## Y₆Ge₂BiSe₃ (space group No. 12)
r2SCAN+rVV10 results
magnitude of C_Q(Bi): 44.1 MHz
position of the highest-frequency peak in the bismuth NQR spectrum: 7.29 MHz

## NaLiMgO₂ (space group No. 156)
r2SCAN results
magnitude of C_Q(Li): 0.458 MHz
position of the highest-frequency peak in the lithium NQR spectrum: 0.229 MHz
V_zz at the Mg nucleus: -0.122 ×10²¹ V/m²
Mg-site field-gradient asymmetry parameter: 0.00
magnitude of C_Q(Mg): 0.585 MHz
position of the highest-frequency peak in the magnesium NQR spectrum: 0.175 MHz

## SrCaAgTe₃ (space group No. 63)
r2SCAN+rVV10 results
magnitude of C_Q(Ca): 0.455 MHz
position of the highest-frequency peak in the calcium NQR spectrum: 0.098 MHz

## K₂BaHgF₆ (space group No. 14)
r2SCAN results
magnitude of C_Q(Ba): 29.6 MHz
position of the highest-frequency peak in the barium NQR spectrum: 14.9 MHz

## Zr4ZnGaN2 (space group P-6m2)
r2SCAN results
magnitude of C_Q(Ga): 67.8 MHz
position of the highest-frequency peak in the gallium NQR spectrum: 33.9 MHz
V_zz at the N nucleus: -0.28 ×10²¹ V/m²
N-site field-gradient asymmetry parameter: 0.00
magnitude of C_Q(N): 0.137 MHz
position of the highest-frequency peak in the nitrogen NQR spectrum: 0.103 MHz

## BaLa2In3 (space group P4/mmm)
r2SCAN results
magnitude of C_Q(La): 23.0 MHz
position of the highest-frequency peak in the lanthanum NQR spectrum: 4.94 MHz

## LiVO(PO₄)·2H₂O (space group No. 64)
r2SCAN+U results
magnitude of C_Q(V): 10.3 MHz
position of the highest-frequency peak in the vanadium NQR spectrum: 2.22 MHz
V_zz at the P nucleus: 0.65 ×10²¹ V/m²
P-site field-gradient asymmetry parameter: 0.99

## Sc3GeN (space group P4/mbm)
r2SCAN results
magnitude of C_Q(N): 0.330 MHz
position of the highest-frequency peak in the nitrogen NQR spectrum: 0.248 MHz